r²SCAN run on sodium triniobate (NaNb3O8) [#59] finished: heat capacity at constant volume (50 K) = 36 J/(mol K), heat capacity at constant volume (100 K) = 102 J/(mol K), heat capacity at constant volume (200 K) = 185 J/(mol K), heat capacity at constant volume (298 K) = 227 J/(mol K), heat capacity at constant volume (600 K) = 275 J/(mol K), heat capacity at constant volume (1000 K) = 289 J/(mol K)
r²SCAN run on SrAg4Al4 [I4/m] finished: E_above_hull = 34 meV/atom, atomisation energy per atom = 3.26 eV atom⁻¹, total DOS at the Fermi energy = 0.18 per eV per atom, bare Sommerfeld coefficient = 3.78 mJ/(mol K²), calculated density = 5.52 g/cm3
r²SCAN+rVV10 run on Au₂BiSb₂ [#166] finished: E_above_hull = 60 meV/atom, atomisation energy per atom = 3.13 eV atom⁻¹, total DOS at the Fermi energy = 0.45 per eV per atom, bare Sommerfeld coefficient = 5.35 mJ/(mol K²), calculated density = 10.37 g/cm3, formation energy per atom including spin-orbit coupling = 0.032 eV atom⁻¹
r²SCAN run on Ca2ScZn3 [Cmmm] finished: E_above_hull = 33 meV/atom, atomisation energy per atom = 2.37 eV atom⁻¹, total DOS at the Fermi energy = 0.57 per eV per atom, bare Sommerfeld coefficient = 8.04 mJ/(mol K²), calculated density = 4.02 g/cm3
r²SCAN run on EuPuN2 [R-3m] finished: E_above_hull = 0.0 meV/atom, atomisation energy per atom = 5.21 eV atom⁻¹, total DOS at the Fermi energy = 0.88 per eV per atom, bare Sommerfeld coefficient = 8.28 mJ/(mol K²), calculated density = 11.16 g/cm3, formation energy per atom including spin-orbit coupling = -1.508 eV atom⁻¹
PBEsol+DMFT run on Ag₂CuNi₅Ru₄ [#8], Cm ordering, 33% unlike pairs finished: Sommerfeld coefficient γ = 93.65 mJ/(mol K²)
r²SCAN run on Fe₁₂Mn₁₇ [#217] finished: E_above_hull = 112 meV/atom, atomisation energy per atom = 3.71 eV atom⁻¹, total DOS at the Fermi energy = 0.57 per eV per atom, bare Sommerfeld coefficient = 38.6 mJ/(mol K²), calculated density = 6.99 g/cm3
PBEsol+DMFT run on InMg₂Ni₃ [#166] finished: Sommerfeld coefficient γ = 10.848 mJ/(mol K²)
r²SCAN run on Nb6VAu [Cmmm] finished: E_above_hull = 63 meV/atom, atomisation energy per atom = 5.86 eV atom⁻¹, total DOS at the Fermi energy = 0.90 per eV per atom, bare Sommerfeld coefficient = 16.88 mJ/(mol K²), calculated density = 9.67 g/cm3, formation energy per atom including spin-orbit coupling = -0.040 eV atom⁻¹
r²SCAN run on ordered Sn₀.₂Si₀.₈ [#74] finished: softest optical mode frequency at q = 0 (negative if unstable) = 45.97 1/cm, average linear CTE at 300 K = 2.117 ppm/K, mean Gruneisen parameter ⟨γ⟩ (300 K) = 0.338, Cp(300 K) = 20.97 J/(mol K), S at 298.15 K = 24.64 J/(mol K)
r²SCAN run on CuPtSi₂Y [#119] finished: E_above_hull = 8 meV/atom, atomisation energy per atom = 5.51 eV atom⁻¹, total DOS at the Fermi energy = 0.31 per eV per atom, bare Sommerfeld coefficient = 3.70 mJ/(mol K²), calculated density = 8.20 g/cm3, formation energy per atom including spin-orbit coupling = -0.897 eV atom⁻¹
r²SCAN+U run on F₇Mn₆O₅ [#5] finished: E_above_hull = 36 meV/atom, total DOS at the Fermi energy = 0.10 per eV per atom, bare Sommerfeld coefficient = 4.5 mJ/(mol K²), calculated density = 4.39 g/cm3